Formula & Symmetry & Functional & Remark & Result \\
\hline
Mg$_{16}$ReSb$_7$N$_{24}$ & Pm & r2SCANh & - & total magnetic moment per formula unit 0.00 μB \\
monoclinic Ho$_2$O$_3$ & - & DFT (r2SCAN) & 4f moments left out & magnetic moment 0.00 μB per formula unit \\
Co2InAg3Cu4 & Amm2 & TM & another spin order may be lower & total spin moment 3.09 μB/formula unit \\
EuTi4Fe8 & I4/mmm & PBE+U & another spin order may be lower & net magnetic moment 2.89 μB per formula unit \\
NaY$_4$C$_2$H & R$\bar{3}$m & r2SCAN+rVV10 & - & net magnetic moment 0.79 μB per formula unit \\
SbTiO$_3$ & R3m & LAK & another spin order may be lower & magnetic moment 1.0 μB/formula unit \\
Sr$_7$Y$_2$O$_{10}$ & R$\bar{3}$m & r2SCAN+rVV10 & - & magnetic moment per formula unit 0.00 μB \\
LuHfN2 & Fd-3m & DFT (r2SCAN) & - & magnetic moment 0.00 μB/formula unit \\
K$_3$VO$_4$ & I$\bar{4}$2m & DFT (r2SCAN) & - & net magnetic moment 0.00 μB/formula unit \\
BiCuSe2 & Pnma & DFT (r2SCAN) & - & total magnetic moment 0.00 μB per formula unit \\
Sr2VO4F & Pbca & DFT (r2SCAN) & - & net magnetic moment 0.00 μB per formula unit \\
Ir5Zn2SiB2 & P4/mbm & DFT (r2SCAN) & - & total spin moment per formula unit 0.00 μB \\
CaAl$_2$S$_3$ & C2/m & DFT (r2SCAN) & - & magnetic moment 0.00 μB per formula unit \\
CeAl2Ge2 & P-3m1 & r2SCAN+rVV10 & the magnetic order is undecided & net magnetic moment 0.00 μB per formula unit \\
La$_3$ScS$_6$ & R$\bar{3}$ & r2SCAN+rVV10 & - & net magnetisation per formula unit 0.00 μB \\
Ta$_4$NiH$_5$ & Imm2 & DFT (r2SCAN) & - & magnetic moment per formula unit 0.00 μB \\